Computed values

Calculations on perovskite KNiF3 [Pm-3m] with GGA-PBEsol (remark: doubtful) yield a cell volume of 61.77 Å³ and a number of atoms in the cell of 5. Calculations on NbZrC$_{2}$ [P$\bar{3}$m1] with GGA-PBEsol yield a cell volume of 141.9 Å³, a number of atoms in the cell of 12 and a volume per atom of 11.82 Å³. With WC, we obtain for SnGe [F-43m] a cell volume (8 atoms) of 233.6 Å³. Calculations on VZr$_{3}$C$_{4}$ [Pm$\bar{3}$m] with r²SCAN yield a cell volume (8 atoms) of 97.18 Å³. Calculations on HoZn2 [Imma] with r²SCAN yield a cell volume (12 atoms) of 231.2 Å³. With PET-OMATPES (a learned potential that was trained on r2SCAN), at its own relaxed structure and not DFT's, we obtain for monoclinic molybdenum(IV) oxide (remark: in space group P4_2/mnm) a cell volume (Z = 4) of 132.0 Å³ and a volume per atom of 11.00 Å³. Calculations on zircon-type ytterbium vanadate with revPBE+D3 yield a cell volume (24 atoms) of 315.4 Å³. With SevenNet-0 (machine-learned potential), we obtain for CuMo [R$\bar{3}$m] a cell volume (hexagonal axes, Z = 3) of 85.59 Å³.